First-principles data

Li3Ni2MnO6 (space group C2) by r2SCAN+U → unit cell volume (Z = 2) 200.4 Å³
IrCu (space group R-3m) by DFT (r2SCAN) → unit-cell volume (hexagonal axes) 78.56 Å³, number of atoms in the cell 6